manganese nickel arsenide (MnNi6As) (space group P4/mmm, tetragonal) (transition: Curie) was studied in r2SCAN linear response, where its Curie temperature TC in the mean-field approximation (linear-response method) equals 1078 K, its Weiss temperature from linear-response exchange parameters equals 1078 K and its magnon bandwidth from linear-response theory equals 106 meV.